DFT results

Formula; Symmetry; Functional; Result
tetragonal AlSb; P4₂/mnm; HISS; cell volume V (8 atoms) 244.2 Å³
orthorhombic Pd₄GeAs; Pnma; DFT (r2SCAN); cell volume V (24 atoms) 368.4 Å³
trigonal In₂YN₃; P3̄m1; DFT (PBE); "cell volume V (Z = 1) 81.67 Å³; volume per atom 13.61 Å³"
trigonal Be₄Mg₂Se₃Te₃; P3m1; DFT (PBEsol); "cell volume V 271.2 Å³; number of formula units Z 1"
cubic Ac₄Sb₃Br; Pm3̄m; r2SCAN+rVV10; "cell volume V 296.2 Å³; number of formula units Z 1; volume per atom 37.03 Å³"
tetragonal Zn₂SeCl₂; I4̄m2; r2SCAN+rVV10; cell volume V (Z = 2) 233.4 Å³
tetragonal Sn₄IrTc; P4/mmm; DFT (PBE); cell volume V (Z = 1) 134.4 Å³
EuGe2-type BaSi₂; -; rMS-RPBEl; "cell volume V 77.18 Å³; number of formula units Z 1"
Ta3Ru; P4/mmm; vdW-DF-cx; "cell volume V 66.38 Å³; number of formula units Z 1"
hexagonal FeCo; P6̄m2; DFT (PBE); "cell volume V 22.72 Å³; number of formula units Z 1; volume per atom 11.36 Å³"
monoclinic GaAl₃TeSeS₂; Pm; DFT-LDA; "cell volume V 199.9 Å³; number of atoms in the cell 8"
rhombohedral GaAlAsBi; R3m; DFT (r2SCAN); "cell volume V (hexagonal axes) 654.8 Å³; number of atoms in the cell 24"